Simulation summary

r2SCAN gives AlHf3As in Cmcm a formation energy of -0.5 eV per atom.

PET-OMAD-S (machine-learned potential) predicts that CdAs2 in I4122 (uniaxial [001] strain of -0.8%) has a lowest optical phonon at the zone centre (negative if imaginary) of 45.05 cm⁻¹.

r2SCAN gives HfCe2Se5 in Pnma a sizes of spin moments (with spin-orbit coupling, Ce) of 0.99 μB and a net spin moment (with spin-orbit coupling) of 1.98 μB per formula unit.

r2SCAN predicts that SnCdRb2O4 in I-4 has an energy above hull of 47 meV/atom, a cohesive energy of 3.73 eV/atom, a density of 4.99 g/cm³ and a formation energy with spin-orbit coupling of -1.581 eV/atom.

r2SCAN+rVV10 predicts that InSb (for T = 300 K) has a frequency below which heat is carried (50%) of 32 cm-1 and a frequency below which heat is carried (90%) of 63 cm-1.

PET-OMat-S (machine-learned potential) gives Al3PtZr3Ge2 in P-62m (remark: without LO-TO splitting) a highest zone-center phonon frequency of 334 cm⁻¹.

r2SCAN gives Mo2CuYO8 in P1 a mean Bader basin volume (Y) of 12.7 Å³, a mean Bader basin volume (Cu) of 13.0 Å³, a mean Bader basin volume (Mo) of 9.0 Å³ and a mean Bader basin volume (O) of 13.5 Å³.

r2SCAN gives Au2Ag3Mg2 in C2/m a colour CIELAB (L*) of 92, a colour CIELAB (a*) of 0.00, a colour CIELAB (b*) of 10 and a colour CIELAB (C*) of 10.